Simulation summary

compound; space group; theory; result
tetragonal MgMnFe2C; P4/mmm, #123; r2SCAN meta-GGA; density 5.52 g/cm^3
cubic Mg2MoO4; Fd-3m, #227; r2SCAN+U; "density 4.46 g/cm^3; formation energy ΔEcp relative to the most competing phases 112 meV/atom"